BeAs₂ (P2₁/c) (for T = 300 K) was studied in r2SCAN, where its cubic forces at classical thermal displacements percent of harmonic equals 14, its four phonon percent of heat carrying phonons scattering equals 6 and its tunnelling percent of conductivity equals 0.00. Within r2SCAN+U, tavorite-type iron(III) sulfate fluoride (C2/c) (for T = 300 K) is found to have a cubic forces at classical thermal displacements percent of harmonic of 14. type-IV clathrate Si (P6/mmm) (at 600 K) was studied in r2SCAN, where its cubic forces at classical thermal displacements percent of harmonic equals 21, its four phonon percent of heat carrying phonons scattering equals 9 and its tunnelling percent of conductivity equals 2. Within r2SCAN, GaCr₄Se₈ (F4̄3m) (for T = 600 K) is found to have a cubic forces at classical thermal displacements percent of harmonic of 26, a four phonon percent of heat carrying phonons scattering of 12 and a tunnelling percent of conductivity of 5. Within r2SCAN, LaTa7O19 (P-6c2) (at 300 K) is found to have a cubic forces at classical thermal displacements percent of harmonic of 12 and a tunnelling percent of conductivity of 41. NaTbO₂ (I4₁/amd) (for T = 300 K) was studied in r2SCAN, where its cubic forces at classical thermal displacements percent of harmonic equals 16, its four phonon percent of heat carrying phonons scattering equals 25 and its tunnelling percent of conductivity equals 5. Within r2SCAN, SrCu(TeO₃)₂ (C2/c) (for T = 300 K) is found to have a cubic forces at classical thermal displacements percent of harmonic of 17, a four phonon percent of heat carrying phonons scattering of 9 and a tunnelling percent of conductivity of 12. CdC2O4 (P21/c) (at 300 K) was studied in r2SCAN, where its cubic forces at classical thermal displacements percent of harmonic equals 13. Within r2SCAN, Fe₅Al₈ (I4̄3m) (for T = 600 K) is found to have a cubic forces at classical thermal displacements percent of harmonic of 21, a four phonon percent of heat carrying phonons scattering of 14 and a tunnelling percent of conductivity of 60. Ca₆N₂Te₃ (R3̄c) (for T = 600 K) was studied in r2SCAN+rVV10, where its cubic forces at classical thermal displacements percent of harmonic equals 22, its four phonon percent of heat carrying phonons scattering equals 10 and its tunnelling percent of conductivity equals 22. BaSc2S4 (Cmcm) (at 600 K) was studied in r2SCAN, where its cubic forces at classical thermal displacements percent of harmonic equals 25, its four phonon percent of heat carrying phonons scattering equals 13 and its tunnelling percent of conductivity equals 20. ordered AuTe₀.₅S₀.₅ (Cm) (for T = 300 K) was studied in r2SCAN+rVV10, where its cubic forces at classical thermal displacements percent of harmonic equals 20, its four phonon percent of heat carrying phonons scattering equals 18 and its tunnelling percent of conductivity equals 0.00. Within r2SCAN, BaMg2(PO4)2 (R-3) (at 300 K) is found to have a cubic forces at classical thermal displacements percent of harmonic of 14, a four phonon percent of heat carrying phonons scattering of 9 and a tunnelling percent of conductivity of 7. Sr₆YFe(BO₃)₆ (R3̄) (for T = 300 K) was studied in r2SCAN+U, where its cubic forces at classical thermal displacements percent of harmonic equals 13, its four phonon percent of heat carrying phonons scattering equals 9 and its tunnelling percent of conductivity equals 22. Within r2SCAN+rVV10, ZrSeS₂ (P2₁/m) (for T = 300 K) is found to have a cubic forces at classical thermal displacements percent of harmonic of 16, a four phonon percent of heat carrying phonons scattering of 8 and a tunnelling percent of conductivity of 1. NdTm₃S₆ (P2₁/m) (for T = 300 K) was studied in r2SCAN, where its cubic forces at classical thermal displacements percent of harmonic equals 17, its four phonon percent of heat carrying phonons scattering equals 4 and its tunnelling percent of conductivity equals 6. Within r2SCAN+rVV10, MgInGaSe₄ (I4̄) (for T = 600 K) is found to have a cubic forces at classical thermal displacements percent of harmonic of 27, a four phonon percent of heat carrying phonons scattering of 14 and a tunnelling percent of conductivity of 4. Within r2SCAN, FeSi-type osmium monosilicide (P2₁3) (for T = 600 K) is found to have a cubic forces at classical thermal displacements percent of harmonic of 18, a four phonon percent of heat carrying phonons scattering of 10 and a tunnelling percent of conductivity of 2. Within r2SCAN, BaY₂ZnO₅ (Pnma) (for T = 300 K) is found to have a cubic forces at classical thermal displacements percent of harmonic of 15, a four phonon percent of heat carrying phonons scattering of 9 and a tunnelling percent of conductivity of 20. Within r2SCAN+U, Sr₃ScCrO₆ (R3̄c) (for T = 300 K) is found to have a cubic forces at classical thermal displacements percent of harmonic of 13, a four phonon percent of heat carrying phonons scattering of 6 and a tunnelling percent of conductivity of 11. Within r2SCAN, lutetium digermanate (P4₁2₁2) (for T = 600 K) is found to have a cubic forces at classical thermal displacements percent of harmonic of 20, a four phonon percent of heat carrying phonons scattering of 12 and a tunnelling percent of conductivity of 25. LaInO3 (P21/m) (at 300 K) was studied in r2SCAN, where its cubic forces at classical thermal displacements percent of harmonic equals 17, its four phonon percent of heat carrying phonons scattering equals 5 and its tunnelling percent of conductivity equals 5. Within r2SCAN, gamma-tellurium(IV) oxide (for T = 300 K) is found to have a cubic forces at classical thermal displacements percent of harmonic of 15, a four phonon percent of heat carrying phonons scattering of 11 and a tunnelling percent of conductivity of 8. Within r2SCAN, SrAlGeF (P4/nmm) (at 600 K) is found to have a cubic forces at classical thermal displacements percent of harmonic of 28, a four phonon percent of heat carrying phonons scattering of 15 and a tunnelling percent of conductivity of 6. Within r2SCAN, Al₂WO₆ (P3̄1m) (for T = 300 K) is found to have a cubic forces at classical thermal displacements percent of harmonic of 11, a four phonon percent of heat carrying phonons scattering of 2 and a tunnelling percent of conductivity of 2. Within r2SCAN+rVV10, Ca₃BiTe (Cmce) (for T = 300 K) is found to have a cubic forces at classical thermal displacements percent of harmonic of 19, a four phonon percent of heat carrying phonons scattering of 5 and a tunnelling percent of conductivity of 13. Al₂BiSb (I4̄2d) (for T = 300 K) was studied in r2SCAN+rVV10, where its cubic forces at classical thermal displacements percent of harmonic equals 18, its four phonon percent of heat carrying phonons scattering equals 15 and its tunnelling percent of conductivity equals 1. MgAl₂GeN₄ (I4̄2m) (for T = 300 K) was studied in r2SCAN, where its cubic forces at classical thermal displacements percent of harmonic equals 13, its four phonon percent of heat carrying phonons scattering equals 1 and its tunnelling percent of conductivity equals 0.00. MgCr₂V₂S₈ (Imm2) (for T = 300 K) was studied in r2SCAN, where its cubic forces at classical thermal displacements percent of harmonic equals 19, its four phonon percent of heat carrying phonons scattering equals 11 and its tunnelling percent of conductivity equals 17. Within r2SCAN, Mg3As2 (Ia-3) (at 600 K) is found to have a cubic forces at classical thermal displacements percent of harmonic of 28. Y4TiSi2O9F6 (Cmcm) (at 300 K) was studied in r2SCAN, where its cubic forces at classical thermal displacements percent of harmonic equals 14, its four phonon percent of heat carrying phonons scattering equals 6 and its tunnelling percent of conductivity equals 14. Within r2SCAN+U, MgInVO₄ (P4₁22) (for T = 300 K) is found to have a cubic forces at classical thermal displacements percent of harmonic of 17, a four phonon percent of heat carrying phonons scattering of 3 and a tunnelling percent of conductivity of 3.